r²SCAN gives cubic diiridium phosphide [Fm$\bar{3}$m] a phonon contribution to the Helmholtz free energy (T = 50 K) of 38 meV atom⁻¹, a phonon contribution to the Helmholtz free energy (T = 100 K) of 34 meV atom⁻¹, a phonon contribution to the Helmholtz free energy (T = 200 K) of 18 meV atom⁻¹, a phonon contribution to the Helmholtz free energy (T = 298 K) of -9 meV atom⁻¹, a phonon contribution to the Helmholtz free energy (T = 600 K) of -133 meV atom⁻¹ and a phonon contribution to the Helmholtz free energy (T = 1000 K) of -356 meV atom⁻¹.

r²SCAN predicts that orthorhombic BaGd$_{2}$O$_{4}$ [Pnma] has a phonon contribution to the Helmholtz free energy (T = 50 K) of 46 meV atom⁻¹, a phonon contribution to the Helmholtz free energy (T = 100 K) of 43 meV atom⁻¹, a phonon contribution to the Helmholtz free energy (T = 200 K) of 30 meV atom⁻¹, a phonon contribution to the Helmholtz free energy (T = 298 K) of 6 meV atom⁻¹, a phonon contribution to the Helmholtz free energy (T = 600 K) of -105 meV atom⁻¹ and a phonon contribution to the Helmholtz free energy (T = 1000 K) of -310 meV atom⁻¹.

r²SCAN predicts that Pd2Si [P-62m] has a phonon contribution to the Helmholtz free energy (T = 50 K) of 33 meV atom⁻¹, a phonon contribution to the Helmholtz free energy (T = 100 K) of 29 meV atom⁻¹, a phonon contribution to the Helmholtz free energy (T = 200 K) of 10 meV atom⁻¹, a phonon contribution to the Helmholtz free energy (T = 298 K) of -19 meV atom⁻¹, a phonon contribution to the Helmholtz free energy (T = 600 K) of -152 meV atom⁻¹ and a phonon contribution to the Helmholtz free energy (T = 1000 K) of -387 meV atom⁻¹.

r²SCAN predicts that L12 TiIr$_{3}$ [Pm$\bar{3}$m] has a phonon contribution to the Helmholtz free energy (T = 50 K) of 30 meV atom⁻¹, a phonon contribution to the Helmholtz free energy (T = 100 K) of 27 meV atom⁻¹, a phonon contribution to the Helmholtz free energy (T = 200 K) of 9 meV atom⁻¹, a phonon contribution to the Helmholtz free energy (T = 298 K) of -20 meV atom⁻¹, a phonon contribution to the Helmholtz free energy (T = 600 K) of -152 meV atom⁻¹ and a phonon contribution to the Helmholtz free energy (T = 1000 K) of -386 meV atom⁻¹.

r²SCAN predicts that monoclinic Bi$_{4}$O$_{3}$(BO$_{3}$)$_{2}$ [P2$_{1}$/c] has a phonon contribution to the Helmholtz free energy (T = 50 K) of 73 meV atom⁻¹, a phonon contribution to the Helmholtz free energy (T = 100 K) of 70 meV atom⁻¹, a phonon contribution to the Helmholtz free energy (T = 200 K) of 56 meV atom⁻¹, a phonon contribution to the Helmholtz free energy (T = 298 K) of 36 meV atom⁻¹, a phonon contribution to the Helmholtz free energy (T = 600 K) of -63 meV atom⁻¹ and a phonon contribution to the Helmholtz free energy (T = 1000 K) of -248 meV atom⁻¹.

r²SCAN predicts that tetragonal sodium tetrathiostannate [P$\bar{4}$2$_{1}$c] has a phonon contribution to the Helmholtz free energy (T = 50 K) of 32 meV atom⁻¹, a phonon contribution to the Helmholtz free energy (T = 100 K) of 29 meV atom⁻¹, a phonon contribution to the Helmholtz free energy (T = 200 K) of 10 meV atom⁻¹, a phonon contribution to the Helmholtz free energy (T = 298 K) of -19 meV atom⁻¹, a phonon contribution to the Helmholtz free energy (T = 600 K) of -151 meV atom⁻¹ and a phonon contribution to the Helmholtz free energy (T = 1000 K) of -386 meV atom⁻¹.

r²SCAN+rVV10 predicts that monoclinic copper(II) selenite [P2$_{1}$/c] has a phonon contribution to the Helmholtz free energy (T = 50 K) of 66 meV atom⁻¹, a phonon contribution to the Helmholtz free energy (T = 100 K) of 64 meV atom⁻¹, a phonon contribution to the Helmholtz free energy (T = 200 K) of 54 meV atom⁻¹, a phonon contribution to the Helmholtz free energy (T = 298 K) of 36 meV atom⁻¹, a phonon contribution to the Helmholtz free energy (T = 600 K) of -55 meV atom⁻¹ and a phonon contribution to the Helmholtz free energy (T = 1000 K) of -231 meV atom⁻¹.

r²SCAN gives Bi2O2(SeO4) [Ccce] a phonon contribution to the Helmholtz free energy (T = 50 K) of 60 meV atom⁻¹, a phonon contribution to the Helmholtz free energy (T = 100 K) of 57 meV atom⁻¹, a phonon contribution to the Helmholtz free energy (T = 200 K) of 43 meV atom⁻¹, a phonon contribution to the Helmholtz free energy (T = 298 K) of 21 meV atom⁻¹, a phonon contribution to the Helmholtz free energy (T = 600 K) of -83 meV atom⁻¹ and a phonon contribution to the Helmholtz free energy (T = 1000 K) of -277 meV atom⁻¹.

r²SCAN predicts that trigonal Ba$_{2}$SrO$_{3}$ [P$\bar{3}$m1] has a phonon contribution to the Helmholtz free energy (T = 50 K) of 33 meV atom⁻¹, a phonon contribution to the Helmholtz free energy (T = 100 K) of 29 meV atom⁻¹, a phonon contribution to the Helmholtz free energy (T = 200 K) of 10 meV atom⁻¹, a phonon contribution to the Helmholtz free energy (T = 298 K) of -20 meV atom⁻¹, a phonon contribution to the Helmholtz free energy (T = 600 K) of -153 meV atom⁻¹ and a phonon contribution to the Helmholtz free energy (T = 1000 K) of -389 meV atom⁻¹.